crystal & space group & method & result \\
\hline
rock-salt InAs & Fm-3m & r²SCAN & unit cell volume 183.3 Å³; number of formula units Z 4 \\
BiNPr2 & P4/nmm & r²SCAN & unit cell volume 216.1 Å³; number of atoms in the cell 8 \\
Ag7LiO4 & R-3m & GGA-PBEsol & cell volume (hexagonal axes, 36 atoms) 599.1 Å³ \\
Rb4Na2AsP & P-6m2 & PET-OMat-S+D3(BJ) (machine-learned potential) & volume of the unit cell 271.9 Å³; number of formula units Z 1 \\
ordered VMoSe0.5Te3.5 & P3m1 & rev-vdW-DF2 & unit cell volume (12 atoms) 294.7 Å³ \\
defect chalcopyrite CdIn2Te4 & - & r²SCAN & unit-cell volume 509.0 Å³; number of atoms in the cell 14 \\
Sc2Al3 & P4/m & optB88-vdW & unit cell volume (Z = 2) 187.2 Å³ \\
C2Si5 & Imma & GFN1-xTB (tight binding) & cell volume V (Z = 4) 559.9 Å³ \\
BrCl3Ta & C2/m & rVV10 & conventional cell volume 516.2 Å³; number of formula units Z 4 \\
Li4O8SbV3 & C2/m & PBE+U & cell volume V 330.2 Å³; number of formula units Z 2 \\
B4FeNi3Tm & Pmm2 & GGA-PBE & conventional cell volume (Z = 2) 176.4 Å³ \\
Ba2InSn8 & P-1 & r²SCAN & unit cell volume 350.6 Å³; number of atoms in the cell 11 \\
orthorhombic BH6N & - & r²SCAN+rVV10 & unit-cell volume 121.8 Å³; number of formula units Z 2 \\
AlBP2 & Pmc21 & r²SCAN & unit-cell volume 126.4 Å³; number of formula units Z 2 \\
InNbRu2 & Fm-3m & r²SCAN & unit cell volume 254.9 Å³; number of atoms in the cell 16; volume per atom 15.93 Å³ \\
TiCrC & R3m & GGA-PBEsol & volume of the conventional unit cell (hexagonal axes) 401.4 Å³; number of atoms in the cell 36 \\
AsBr6Cs2Na & Fm-3m & HSE & unit cell volume (Z = 4) 1402 Å³ \\
Mg2Nb2VO8 & C2/c & r²SCAN+U & volume of the conventional unit cell (52 atoms) 581.4 Å³ \\
ordered Hf0.5Zr0.5Ni & Amm2 & r²SCAN & unit cell volume (8 atoms) 130.1 Å³; volume per atom 16.26 Å³ \\
ClIPb & C2/m & r²SCAN+rVV10 & cell volume 383.4 Å³; number of formula units Z 4; volume per atom 31.95 Å³ \\
NbNi2 & Immm & r²SCAN+rVV10 & unit cell volume (Z = 2) 76.18 Å³ \\
Au2GaMg & P63/mmc & r²SCAN & unit cell volume (Z = 2) 144.7 Å³; volume per atom 18.09 Å³ \\
CaIn2 & P63/mmc & DFT-LDA & cell volume (6 atoms) 150.6 Å³ \\
Si3ThY2 & Cmcm & r²SCAN & conventional cell volume (24 atoms) 545.8 Å³; volume per atom 22.74 Å³ \\